At the r²SCAN level, cubic Mg23Pr6C (space group Fm-3m) shows an energy above the ground-state hull of 0.0 meV atom⁻¹, a DOS at E_F of 0.65 per eV per atom, a γ_band of 45.9 mJ/(mol K²) and a mass per unit volume of 3.13 g/cm³. At the r²SCAN level, Mg2SeS (space group P3m1) shows an isochoric heat capacity C_V at T = 50 K of 22.0 J/(mol K), an isochoric heat capacity C_V at T = 100 K of 49.6 J/(mol K), an isochoric heat capacity C_V at T = 200 K of 79.6 J/(mol K), an isochoric heat capacity C_V at T = 298 K of 89.6 J/(mol K), an isochoric heat capacity C_V at T = 600 K of 97.2 J/(mol K) and an isochoric heat capacity C_V at T = 1000 K of 98.8 J/(mol K). According to r2SCAN+U, CaV(BO3)2 (space group P-1) has a 50 K vibrational entropy of 5 J/(mol K), a 100 K vibrational entropy of 28 J/(mol K), a 200 K vibrational entropy of 87 J/(mol K), a 298 K vibrational entropy of 142 J/(mol K), a 600 K vibrational entropy of 273 J/(mol K) and a 1000 K vibrational entropy of 387 J/(mol K). According to r²SCAN, hexagonal RhLaAs (space group P6_3/mmc) has an energy above the ground-state hull of 23 meV atom⁻¹, an E_coh of 5.34 eV atom⁻¹, a DOS at E_F of 0.97 per eV per atom, a γ_band of 6.87 mJ/(mol K²) and a mass per unit volume of 7.96 g/cm³. According to r²SCAN, hexagonal GaSrAsO (space group P6_3mc) has a 50 K vibrational entropy of 12.4 J/(mol K), a 100 K vibrational entropy of 39.6 J/(mol K), a 200 K vibrational entropy of 86.4 J/(mol K), a 298 K vibrational entropy of 120.4 J/(mol K), a 600 K vibrational entropy of 185.6 J/(mol K) and a 1000 K vibrational entropy of 235.6 J/(mol K). In the lab, SiSe2 (phase not stated) shows a standard entropy of 94.2 J/(mol K) (298 K). According to PBEsol, monoclinic SiSe2 (space group Cc) has a lowest optical phonon frequency at Γ (imaginary shown as negative) of 36.50 cm⁻¹, a linear CTE α_avg (300 K) of 14.84 10⁻⁶/K, a heat-capacity-weighted average of the mode Grüneisen parameters at room temperature of 0.629, a heat capacity at constant pressure (300 K) of 67.56 J/(mol K) and an absolute entropy at 298.15 K of 101.76 J/(mol K). At the r²SCAN level, orthorhombic Ru3VNb2 (space group Pmma) shows an energy above the ground-state hull of 45 meV atom⁻¹, an E_coh of 6.35 eV atom⁻¹, a DOS at E_F of 0.68 per eV per atom, a γ_band of 9.66 mJ/(mol K²) and a mass per unit volume of 9.98 g/cm³. At the PBEsol+DMFT level, Sr2RhCdN (space group P4/mmm) (-1% uniaxial strain along [001]) shows an electronic heat capacity coefficient of 4.460 mJ/(mol K²). When AlB2 (P6/mmm) is measured, the heat capacity is 43.64 J/(mol K) (AlB2 type). At the r2SCAN, quasi-harmonic to first order, at constant pressure, with the electrons' part, if any level, hexagonal AlB2 (space group P6/mmm) shows a C_P (r²SCAN, T = 300 K) of 48.9 J/(mol K). At the r2SCAN+rVV10 level, tetragonal Bi2Sc2Rb2S (space group I4/mmm) shows an energy above the ground-state hull of 0.0 meV atom⁻¹, an E_coh of 3.76 eV atom⁻¹, a DOS at E_F of 0.19 per eV per atom, a γ_band of 3.22 mJ/(mol K²), a mass per unit volume of 5.17 g/cm³ and a formation energy with SOC of -1.143 eV atom⁻¹. According to r²SCAN, rhombohedral Hf7Ba2O16 (space group R-3) has an isochoric heat capacity C_V at T = 50 K of 85 J/(mol K), an isochoric heat capacity C_V at T = 100 K of 212 J/(mol K), an isochoric heat capacity C_V at T = 200 K of 395 J/(mol K), an isochoric heat capacity C_V at T = 298 K of 488 J/(mol K), an isochoric heat capacity C_V at T = 600 K of 582 J/(mol K) and an isochoric heat capacity C_V at T = 1000 K of 608 J/(mol K). According to r²SCAN, monoclinic GaCa2Ge3 (space group Cm) has an energy above the ground-state hull of 140 meV atom⁻¹, an E_coh of 3.56 eV atom⁻¹, a DOS at E_F of 0.34 per eV per atom, a γ_band of 4.74 mJ/(mol K²) and a mass per unit volume of 4.68 g/cm³. According to r2SCAN+rVV10, amorphous germanium-tellurium-selenium (28 at.% Ge, 60 at.% Te and 12 at.% Se) (remark: a learned potential made the glass) has a phonon entropy at room temperature of 5.57 k_B per atom and an E_ZPE of 21.4 meV atom⁻¹. According to r²SCAN, amorphous iron-zirconium-boron-phosphorus (55 at.% Fe, 8 at.% Zr, 19 at.% B and 18 at.% P) (remark: a learned potential made the glass) has a phonon entropy at room temperature of 2.99 k_B per atom and an E_ZPE of 50.5 meV atom⁻¹. According to PBEsol+DMFT, trigonal TiPb2S3Se3 (space group P3m1) (cell parameters taken from Sn2TiS3Se3) has an electronic heat capacity coefficient of 5.085 mJ/(mol K²). According to r²SCAN, SrCu5As2 (space group Immm) has an energy above the ground-state hull of 101 meV atom⁻¹, an E_coh of 3.66 eV atom⁻¹, a DOS at E_F of 0.30 per eV per atom, a γ_band of 5.68 mJ/(mol K²) and a mass per unit volume of 7.13 g/cm³. According to r2SCAN+rVV10, harmonic, at constant volume, orthorhombic Pd4SbAs (space group Cmc2_1) has a C_v (r2SCAN, harmonic, T = 298 K) of 144.0 J/(mol K). According to PBEsol+DMFT, tetragonal Au3RhTiHf (space group P4mm) has an electronic heat capacity coefficient of 12.324 mJ/(mol K²). At the r2SCAN+rVV10 level, amorphous Zn69In20Ga6Si5 oxide (remark: a learned potential made the glass) shows a phonon entropy at room temperature of 2.74 k_B per atom and an E_ZPE of 61.5 meV atom⁻¹. According to r2SCAN+rVV10, tetragonal CuY5Te4 (space group I4/m) has an energy above the ground-state hull of 33 meV atom⁻¹, an E_coh of 4.89 eV atom⁻¹, a DOS at E_F of 0.32 per eV per atom, a γ_band of 7.5 mJ/(mol K²), a mass per unit volume of 6.03 g/cm³ and a formation energy with SOC of -1.296 eV atom⁻¹. According to r²SCAN, Sr2MnZn3Ge4 (space group P-4m2) has an energy above the ground-state hull of 9 meV atom⁻¹, an E_coh of 3.11 eV atom⁻¹, a DOS at E_F of 0.15 per eV per atom, a γ_band of 3.6 mJ/(mol K²) and a mass per unit volume of 5.84 g/cm³. According to PBEsol+DMFT, the (110) surface plane of Heusler AlNi2Hf (space group Fm-3m) (film 4.3 angstroms in thickness) has an electronic heat capacity coefficient of 10.924 mJ/(mol K²). According to PBEsol+DMFT, β-Cr2N (space group P-31m) (-2.4% uniaxial strain along [0001], other dimensions held) has an electronic heat capacity coefficient of 11.064 mJ/(mol K²). According to r2SCAN+rVV10, Cs3PaPu2S6 (space group C2/m) has an energy above the ground-state hull of 0.0 meV atom⁻¹, an E_coh of 4.82 eV atom⁻¹, a DOS at E_F of 0.68 per eV per atom, a γ_band of 19.3 mJ/(mol K²), a mass per unit volume of 6.02 g/cm³ and a formation energy with SOC of -1.880 eV atom⁻¹. According to r²SCAN, rhombohedral AgCuPd2Mg4 (space group R-3m) has an energy above the ground-state hull of 24 meV atom⁻¹, an E_coh of 3.15 eV atom⁻¹, a DOS at E_F of 0.34 per eV per atom, a γ_band of 6.40 mJ/(mol K²) and a mass per unit volume of 6.19 g/cm³. According to PBEsol+DMFT, tetragonal Co2Rh3 (space group I4/mmm) has an electronic heat capacity coefficient of 44.965 mJ/(mol K²). According to r2SCAN+rVV10, Ba6AsP2 (space group C2/m) has an energy above the ground-state hull of 30 meV atom⁻¹, an E_coh of 3.67 eV atom⁻¹, a DOS at E_F of 0.10 per eV per atom, a γ_band of 2.07 mJ/(mol K²) and a mass per unit volume of 3.61 g/cm³. According to r²SCAN, tetragonal PtNi2Mn (space group I-4m2) has an energy above the ground-state hull of 84 meV atom⁻¹, an E_coh of 4.85 eV atom⁻¹, a DOS at E_F of 1.16 per eV per atom, a γ_band of 10.88 mJ/(mol K²), a mass per unit volume of 12.17 g/cm³ and a formation energy with SOC of -0.294 eV atom⁻¹. At the PBEsol+DMFT level, tetragonal ZnFe2RuC (space group P4/mmm) (+1.2% uniaxial strain parallel to [001]) shows an electronic heat capacity coefficient of 82.25 mJ/(mol K²). According to PBEsol+DMFT, trigonal Sn2AgAuPd (space group P3m1) (cell parameters taken from PdAuCuSn2) has an electronic heat capacity coefficient of 3.295 mJ/(mol K²). At the r²SCAN level, monoclinic OsPb2TlO6 (space group P2_1/c) shows an energy above the ground-state hull of 14 meV atom⁻¹, an E_coh of 4.42 eV atom⁻¹, a DOS at E_F of 0.20 per eV per atom, a γ_band of 4.7 mJ/(mol K²), a mass per unit volume of 9.62 g/cm³ and a formation energy with SOC of -1.055 eV atom⁻¹. At the r²SCAN level, TlInS2 (space group R-3m) shows a 50 K vibrational entropy of 34.0 J/(mol K), a 100 K vibrational entropy of 72.8 J/(mol K), a 200 K vibrational entropy of 128.4 J/(mol K), a 298 K vibrational entropy of 165.6 J/(mol K), a 600 K vibrational entropy of 233.2 J/(mol K) and a 1000 K vibrational entropy of 284.0 J/(mol K).